Calculated properties

When InZnRhLa2 [P2_1/m] is calculated with DFT (r2SCAN), the mean Bader basin volume V_Bader of La is 24.8 Å³, the mean Bader basin volume V_Bader of Rh is 24.8 Å³, the mean Bader basin volume V_Bader of Zn is 19.6 Å³ and the mean Bader basin volume V_Bader of In is 34.0 Å³.